DFT (r2SCAN) predicts that CoMn3N4 (C2/m) has a mean linear thermal expansion at 300 K in the full quasi-harmonic approximation by r2SCAN of 10.6 10⁻⁶/K and a share of the positive part of the expansion at 300 K that modes with a negative Grüneisen parameter cancel, by r2SCAN of 0.00 %. DFT (r2SCAN) predicts that zircon-type ScAsO4 (I41/amd) has a mean linear thermal expansion at 300 K in the full quasi-harmonic approximation by r2SCAN of 5.0 10⁻⁶/K, a share of the positive part of the expansion at 300 K that modes with a negative Grüneisen parameter cancel, by r2SCAN of 10 % and a ratio of the lattice thermal conductivity to the linear expansion at 300 K in r2SCAN of 2.07 MW/m.